First-principles data

Within DFT (PBEsol), Pt4FeZr (space group F-43m, no. 216) is found to have a unit cell volume (Z = 4) of 392.7 Å³. Within SevenNet-0 (machine-learned potential), Ir7Ni (space group Fm-3m, no. 225) is found to have a unit cell volume (Z = 4) of 456.9 Å³. Within r2SCAN meta-GGA, AlLa9Ge3S21 (space group R3, no. 146) is found to have a unit cell volume (hexagonal axes) of 4890 Å³ and a number of formula units Z of 6. Within HISS, HfZn2SiO6 (space group R3, no. 146) is found to have a unit cell volume (hexagonal axes) of 295.0 Å³ and a number of formula units Z of 3. NaCoF3 (space group Cmcm) was studied in r2SCAN+U, where its unit cell volume (20 atoms) equals 227.8 Å³ and its volume per atom equals 11.39 Å³. Within DFT (PBEsol), WB4 (space group Immm, no. 71) is found to have a unit cell volume (10 atoms) of 84.53 Å³. InSbTe3 (space group R3m, no. 160) was studied in r2SCAN+rVV10, where its unit cell volume (hexagonal axes) equals 481.8 Å³, its number of atoms in the cell equals 15 and its volume per atom equals 32.12 Å³. Within PET-MAD-S 1.6 (machine-learned potential), WP (space group P-6m2, no. 187) is found to have a unit cell volume of 29.03 Å³ and a number of formula units Z of 1. Within SevenNet-l3i5 (machine-learned potential), MgZn3Se4 (space group R-3m) is found to have a unit cell volume (hexagonal axes) of 475.3 Å³ and a number of formula units Z of 3. Within r2SCAN meta-GGA, Ce3Pt8Au (space group R3m) is found to have a unit cell volume (hexagonal axes, Z = 3) of 681.8 Å³. Within r2SCAN meta-GGA, K2ZnS2O6 (space group R-3m, no. 166) is found to have a unit cell volume (hexagonal axes, 33 atoms) of 448.5 Å³. NiPd2 (space group P-3m1, no. 164) was studied in DFT (PBEsol), where its unit cell volume equals 40.10 Å³ and its number of formula units Z equals 1. AuPdNi2 (space group Pmm2, no. 25) was studied in DFT (PBE), where its unit cell volume (Z = 1) equals 56.30 Å³. Within DFT-LDA, Ga3Na2 (space group I4/mmm, no. 139) is found to have a unit cell volume (20 atoms) of 436.7 Å³. Within MACE-MPA-0 (machine-learned potential), KCu3MnS4 (space group P-43m) is found to have a unit cell volume (9 atoms) of 190.9 Å³. cobalt blue (Al2CoO4) was studied in r2SCAN+rVV10, where its unit cell volume (56 atoms) equals 526.4 Å³.